DFT results

InGaO3 in P63/mmc, temperature: 300, grain: 20 / Boltzmann equation in PET-MAD, on a structure that the potential relaxed and DFT didn't / orientationally averaged lattice thermal conductivity κ_lat with grain-boundary scattering (d = 20 nm, T = 300 K, ML potential, BTE) 6.94 W m-1 K-1
Sc2HfO5 in Cmcm, temperature: 300, grain: 20 / Boltzmann equation in PET-MAD, on a structure that the potential relaxed and DFT didn't / orientationally averaged lattice thermal conductivity κ_lat with grain-boundary scattering (d = 20 nm, T = 300 K, ML potential, BTE) 4.06 W m-1 K-1